With r2SCAN+rVV10, we obtain for AlAuSrBa (space group #160) a color coordinate L* of 81, a CIE a* of 0.00, a CIELAB b* of 2 and a CIE 1976 a,b chroma of 3.
Calculations on Ru₅WSc₂Si₂ (space group #127) with DFT-r2SCAN yield a color coordinate L* of 79, a CIE a* of 1, a CIELAB b* of 0.00 and a CIE 1976 a,b chroma of 2.
Calculations on ordered Mg₀.₅Zn₀.₅TiPd₂ (space group #166) with DFT-r2SCAN yield a color coordinate L* of 75, a CIE a* of -2, a CIELAB b* of 5 and a CIE 1976 a,b chroma of 6.
With DFT-r2SCAN, we obtain for Zn₄Pd₄Zr₃ (space group #71) a color coordinate L* of 81, a CIE a* of 0.00, a CIELAB b* of 8 and a CIE 1976 a,b chroma of 8.
Calculations on Co₃Si (space group #194) with DFT-r2SCAN yield a color coordinate L* of 83, a CIE a* of -1, a CIELAB b* of 3 and a CIE 1976 a,b chroma of 3.
With DFT-r2SCAN, we obtain for Pd₂LaSrGe₄ (space group #38) a color coordinate L* of 73, a CIE a* of 4, a CIELAB b* of 1 and a CIE 1976 a,b chroma of 4.
With DFT-r2SCAN, we obtain for W4Mo5 (space group I4/mmm) a color coordinate L* of 80, a CIE a* of 1, a CIELAB b* of 1 and a CIE 1976 a,b chroma of 1.
With DFT-r2SCAN, we obtain for Al₃Ni₄La₂ (space group #64) a color coordinate L* of 79, a CIE a* of 1, a CIELAB b* of 3 and a CIE 1976 a,b chroma of 3.
Calculations on InBaLi (space group #139) with DFT-r2SCAN yield a color coordinate L* of 80, a CIE a* of 3, a CIELAB b* of 12 and a CIE 1976 a,b chroma of 12.
With DFT-r2SCAN, we obtain for Sc₂MgCBi (space group #123) a color coordinate L* of 71, a CIE a* of -1, a CIELAB b* of -3 and a CIE 1976 a,b chroma of 3.
Calculations on RhLi₄H₆ (space group #167) with DFT-r2SCAN yield a color coordinate L* of 65, a CIE a* of 46, a CIELAB b* of 69 and a CIE 1976 a,b chroma of 83.
Calculations on Bi₂AgSe₄ (space group #12) with r2SCAN+rVV10 yield a color coordinate L* of 69, a CIE a* of -2, a CIELAB b* of -8 and a CIE 1976 a,b chroma of 8.